linear response in r2SCAN predicts that Cu5HgSn2Te4Se4 [P2] has a λ_ep (r2SCAN) of 0.16.
LDA gives Au₂MgMnN₂Ni₄ [#139] (remark: not the ground state) a net magnetic moment μ of 0.35 μ_B/atom.
r2SCAN+SOC gives TiAgCu4 [F-43m] a ΔE_f of -0.04 eV/atom.
HSE06+D3(BJ) predicts that ClISb₂Se₂ [#12] has a ΔE_f of -0.50 eV/atom.
r2SCAN+rVV10 shifted to the HSE06 gap predicts that S₄Tl₂U [#55] has a refractive index n along [100] at λ = 589 nm of 3.73, a refractive index n along [010] at λ = 589 nm of 3.98 and an index of refraction along c at a wavelength of 589 nm of 3.26.
r²SCAN gives AlBa₃In₃ [#12] a mean Bader basin volume V_Bader of Ba of 33.2 Å^3, a mean Bader basin volume V_Bader of In of 43.9 Å^3 and a mean Bader basin volume V_Bader of Al of 26.3 Å^3.
r²SCAN predicts that sillenite Bi₁₂O₂₀P has a theoretical band gap of 0.00 eV.
HSE predicts that scandium monotelluride [#194] (+0.8% biaxial strain in the (0001) plane) has a lowest zone-centre optic mode frequency (negative when imaginary) of 75.45 cm⁻¹.
r2SCAN with HSE06 band edges gives chlorine replacing oxygen (ClO) in Cd₂O₁₇P₆ [#14] (site 4e at 0.45 0.64 0.58, in the growth that favours it most) (remark: By its imaginary polar vibration the perfect crystal would distort at 0 K, and these numbers are for the undistorted form) a defect formation energy of the +1 charge state for E_F at the valence band edge of -2.20 eV, a defect formation energy of the 0 charge state for E_F at the valence band edge of 2.04 eV and a defect formation energy of the -1 charge state for E_F at the valence band edge of 5.48 eV.
r²SCAN gives Ge₂LaPdRh [#129] an ε_2 at 3 eV excluding the intraband (Drude) term of 8.8 and an ε_2 at 5 eV excluding the intraband (Drude) term of 7.7.
r²SCAN predicts that Nb6Ni7 [R-3m] has a N(E_F) of 0.80 per eV per atom.
r²SCAN gives Na2CaV4O12 [P4/nbm] a phonon free energy at 50 K of 72 meV/atom, a phonon free energy at 100 K of 70 meV/atom, a phonon free energy at 200 K of 60 meV/atom, a phonon free energy at 298 K of 42 meV/atom, a phonon free energy at 600 K of -46 meV/atom and a phonon free energy at 1000 K of -218 meV/atom.